DFT results

Sc2InPuO8 [Cmmm] / r²SCAN shifted to the HSE06 gap / theoretical onset above band gap 0.13 eV / onset of direct absorption at 10 per μm 3.08 eV / direct absorption at 589 nm 0.00 per μm / efficiency of an ideal solar cell 0.5 μm thick by direct absorption 8.3 %